Calculated properties

Compound	Space group	Case	Functional	Result
HSbS2	#12	-	MACE-MPA-0+D3(BJ) (machine-learned potential)	lowest optical phonon at the zone centre (negative if imaginary) 47.92 cm⁻¹
ordered GeS0.2Se0.6Te0.2	#160	pressure: 6 GPa	DFT (LDA)	lowest optical phonon at the zone centre (negative if imaginary) 45.17 cm⁻¹
ordered CdBeS1.5Se0.5	#160	-	DFT-r2SCAN	lowest optical phonon at the zone centre (negative if imaginary) 31.95 cm⁻¹; mean electronic relative permittivity 5.454; long-wavelength refractive index (mean over directions) 2.335
NaBaNb2O6	#123	-	DFT-PBEsol	lowest optical phonon at the zone centre (negative if imaginary) 55.97 cm⁻¹; resistivity from phonons at 300 K (in the basal plane) 14.08 μΩ cm; resistivity from phonons at 300 K (along c) 13.15 μΩ cm; electron-phonon coupling constant λ 0.192; electrons' mean free path at 300 K 16.29 nm
TaW5	#65	[001] axis strained uniaxially by -1.2%	DFT-PBEsol	lowest optical phonon at the zone centre (negative if imaginary) 152.9 cm⁻¹
KSbTe2	#99	-	DFT-PBEsol	lowest optical phonon at the zone centre (negative if imaginary) -73.85 cm⁻¹
MgIn2Se4	P-42m	-	DFT-r2SCAN	lowest optical phonon at the zone centre (negative if imaginary) 55.96 cm⁻¹; mean lattice thermal conductivity at 300 K 6.132 W/(m K); lattice thermal conductivity across the c axis at 300 K 6.847 W/(m K); lattice thermal conductivity along the c axis at 300 K 4.702 W/(m K); mean lattice thermal conductivity at 300 K with a single isotope of each element 6.260 W/(m K)
Fe7Si	#139	-	DFT-PBEsol	lowest optical phonon at the zone centre (negative if imaginary) 184.3 cm⁻¹
L12 Ni3Ge	Pm-3m	-4.5% biaxial strain in the (111) plane	rVV10	lowest optical phonon at the zone centre (negative if imaginary) 142.3 cm⁻¹
SnSe	#42	pressure: 2 GPa	DFT (LDA)	lowest optical phonon at the zone centre (negative if imaginary) 43.67 cm⁻¹
VCo2Zn	#123	[110], [001] shear strain component = +4.5%	DFT (LDA)	lowest optical phonon at the zone centre (negative if imaginary) 181.3 cm⁻¹
ZrMo4	#166	-	DFT-PBEsol	lowest optical phonon at the zone centre (negative if imaginary) 191.3 cm⁻¹
VRuGe	#187	-	DFT-PBEsol	lowest optical phonon at the zone centre (negative if imaginary) 79.61 cm⁻¹; resistivity from phonons at 300 K (in the basal plane) 48.44 μΩ cm; resistivity from phonons at 300 K (along c) 34.44 μΩ cm; electron-phonon coupling constant λ 0.912; electrons' mean free path at 300 K 2.331 nm
LiTi2Ir3	#123	-	DFT-PBEsol	lowest optical phonon at the zone centre (negative if imaginary) 98.76 cm⁻¹
ordered Ga0.75Al0.25P0.25As0.75	#160	(11-20) biaxial strain, ε = -2.4%	DFT-PBEsol	lowest optical phonon at the zone centre (negative if imaginary) 47.29 cm⁻¹
BaSiF6	#166	+3% axial strain along [0001] at fixed cross-section	DFT (LDA)	lowest optical phonon at the zone centre (negative if imaginary) -58.36 cm⁻¹
Cu2CdGeSe3Te	#8	-	DFT-PBEsol	lowest optical phonon at the zone centre (negative if imaginary) 43.32 cm⁻¹
Bi2STeBr2	#156	-	HSE06+D3	lowest optical phonon at the zone centre (negative if imaginary) 15.76 cm⁻¹
Ti4ZnInN2	#187	[1-100] axis strained uniaxially by -1%	DFT-HSE06	lowest optical phonon at the zone centre (negative if imaginary) 79.98 cm⁻¹
W4Mo3	#139	-	EAM (force field)	lowest optical phonon at the zone centre (negative if imaginary) 76.35 cm⁻¹
ZrSi5C6	#146	-	GFN1-xTB (tight binding)	lowest optical phonon at the zone centre (negative if imaginary) 136.6 cm⁻¹
ordered Cd0.5Hg0.25Zn0.25Te	#8	-	DFT-PBEsol	lowest optical phonon at the zone centre (negative if imaginary) 23.63 cm⁻¹
Na2GeN2	#139	(100) biaxial strain, ε = +1.5%	SOGGA	lowest optical phonon at the zone centre (negative if imaginary) 95.40 cm⁻¹
CdHgZn2S4	I-42m	on the lattice of MgHgZn2S4	DFT-r2SCAN	lowest optical phonon at the zone centre (negative if imaginary) 46.79 cm⁻¹; mean electronic relative permittivity 6.141; long-wavelength refractive index (mean over directions) 2.478